[r²SCAN] La2ScNiPt2C4 (Pmm2, #25): calculated electronic band gap = 0.00 eV
[HSE06] Ba4AuSe3 (Pmmm, #47): calculated electronic band gap = 0.00 eV
[HSE06+D3(BJ)] C6H2B2Cl2Se4 (P-1, #2): calculated electronic band gap = 3.89 eV
[r²SCAN] BiBO3 (P21/c): calculated electronic band gap = 3.69 eV
[HSE06] Cs2Ba2O3 (P2_1/c, #14): calculated electronic band gap = 2.84 eV
[HSE06] Y(TeO3)F (P2_1/m, #11): calculated electronic band gap = 4.54 eV
[r²SCAN] ScFeRh2 (Fm-3m): calculated electronic band gap = 0.00 eV
[r²SCAN+rVV10] YAgTe2 (Amm2, #38): calculated electronic band gap = 0.00 eV